Simulation summary

potassium zinc zirconium sulfide (K$_2$ZnZrS$_4$) (space group P2/m) by Hartree-Fock → volume of the unit cell 199.2 Å³, number of atoms in the cell 8